Computed values

Compound; Space group; Method; Result
Hf2AuAl; P4/mmm; DFT-r2SCAN; "absolute value of the nuclear quadrupole coupling constant of aluminum 9.49 MHz; highest nuclear quadrupole resonance frequency of aluminum 2.85 MHz"
NiPtZn2 intermetallic; I4/mmm, tetragonal; DFT-r2SCAN; "absolute value of the nuclear quadrupole coupling constant of zinc 6.35 MHz; highest nuclear quadrupole resonance frequency of zinc 1.91 MHz"
layered perovskite Li2SrTa2O7; Cmcm, orthorhombic; DFT-r2SCAN; "absolute value of the nuclear quadrupole coupling constant of strontium 18.4 MHz; highest nuclear quadrupole resonance frequency of strontium 2.98 MHz; Ta-site Vzz -12.7 ×10²¹ V/m²; η of the EFG at Ta 0.13; absolute value of the nuclear quadrupole coupling constant of tantalum 976 MHz; highest nuclear quadrupole resonance frequency of tantalum 209 MHz"
CoCuAs; P4/nmm; DFT-r2SCAN; "absolute value of the nuclear quadrupole coupling constant of copper 15.6 MHz; highest nuclear quadrupole resonance frequency of copper 7.81 MHz; As-site Vzz -8.00 ×10²¹ V/m²; η of the EFG at As 0.00; absolute value of the nuclear quadrupole coupling constant of arsenic 60.2 MHz; highest nuclear quadrupole resonance frequency of arsenic 30.1 MHz"
VNiPd; Pmmm; DFT-r2SCAN; "absolute value of the nuclear quadrupole coupling constant of palladium 68.9 MHz; highest nuclear quadrupole resonance frequency of palladium 18.7 MHz"
thallium cerium niobium oxide (TlCeNbO5); C2/c, monoclinic; DFT-r2SCAN; "absolute value of the nuclear quadrupole coupling constant of niobium 8.37 MHz; highest nuclear quadrupole resonance frequency of niobium 1.39 MHz"
Sc2MgZrC; P4/mmm; DFT-r2SCAN; "absolute value of the nuclear quadrupole coupling constant of magnesium 0.493 MHz; highest nuclear quadrupole resonance frequency of magnesium 0.148 MHz; Zr-site Vzz -23.1 ×10²¹ V/m²; η of the EFG at Zr 0.00; absolute value of the nuclear quadrupole coupling constant of zirconium 98.3 MHz; highest nuclear quadrupole resonance frequency of zirconium 29.5 MHz"
C12H17KO; P21, monoclinic; r²SCAN+rVV10; "absolute value of the nuclear quadrupole coupling constant of oxygen 8.00 MHz; highest nuclear quadrupole resonance frequency of oxygen 2.15 MHz"